Simulation summary

We ran r2SCAN+rVV10 on tetragonal AgIn₅Te₈ (P4̄2m) and found that its phonon entropy at 50 K is 143 J/(mol K), its phonon entropy at 100 K is 307 J/(mol K), its phonon entropy at 200 K is 522 J/(mol K), its phonon entropy at 298 K is 655 J/(mol K), its phonon entropy at 600 K is 896 J/(mol K) and its phonon entropy at 1000 K is 1074 J/(mol K).
We ran r2SCAN on trigonal SrBPO₅ (P3₁21) and found that its phonon entropy at 50 K is 9.6 J/(mol K), its phonon entropy at 100 K is 33.6 J/(mol K), its phonon entropy at 200 K is 82.4 J/(mol K), its phonon entropy at 298 K is 124.8 J/(mol K), its phonon entropy at 600 K is 227.2 J/(mol K) and its phonon entropy at 1000 K is 318.4 J/(mol K).
When trigonal BaFeRhO₆ (P312) is calculated with r2SCAN+U, the phonon entropy at 50 K is 18.0 J/(mol K), the phonon entropy at 100 K is 53.1 J/(mol K), the phonon entropy at 200 K is 123.3 J/(mol K), the phonon entropy at 298 K is 184.5 J/(mol K), the phonon entropy at 600 K is 319.5 J/(mol K) and the phonon entropy at 1000 K is 429.3 J/(mol K).
We ran r2SCAN on Ir5Sn7 (I4mm) and found that its phonon entropy at 50 K is 59 J/(mol K), its phonon entropy at 100 K is 179 J/(mol K), its phonon entropy at 200 K is 354 J/(mol K), its phonon entropy at 298 K is 467 J/(mol K), its phonon entropy at 600 K is 672 J/(mol K) and its phonon entropy at 1000 K is 823 J/(mol K).
We ran r2SCAN on cubic TaW₃ (Fm3̄m) and found that its phonon entropy at 50 K is 8.4 J/(mol K), its phonon entropy at 100 K is 39.2 J/(mol K), its phonon entropy at 200 K is 93.6 J/(mol K), its phonon entropy at 298 K is 130.4 J/(mol K), its phonon entropy at 600 K is 198.0 J/(mol K) and its phonon entropy at 1000 K is 248.8 J/(mol K).
We ran r2SCAN on monoclinic Li₂ZnSiO₄ (P2₁/c) and found that its phonon entropy at 50 K is 5.6 J/(mol K), its phonon entropy at 100 K is 24.0 J/(mol K), its phonon entropy at 200 K is 72.8 J/(mol K), its phonon entropy at 298 K is 120.8 J/(mol K), its phonon entropy at 600 K is 232.0 J/(mol K) and its phonon entropy at 1000 K is 326.4 J/(mol K).
When rhombohedral LiAuF₆ (R3̄) is calculated with r2SCAN, the phonon entropy at 50 K is 20.0 J/(mol K), the phonon entropy at 100 K is 57.6 J/(mol K), the phonon entropy at 200 K is 131.2 J/(mol K), the phonon entropy at 298 K is 190.4 J/(mol K), the phonon entropy at 600 K is 313.6 J/(mol K) and the phonon entropy at 1000 K is 412.0 J/(mol K).
When MgO (R-3m) is calculated with r2SCAN, the phonon entropy at 50 K is 0.2 J/(mol K), the phonon entropy at 100 K is 2.8 J/(mol K), the phonon entropy at 200 K is 14.8 J/(mol K), the phonon entropy at 298 K is 27.6 J/(mol K), the phonon entropy at 600 K is 57.2 J/(mol K) and the phonon entropy at 1000 K is 81.4 J/(mol K). Experimentally, MgO (Fm-3m) has a standard entropy of 6.4 cal/(mol K) (298 K, low-temperature heat capacity).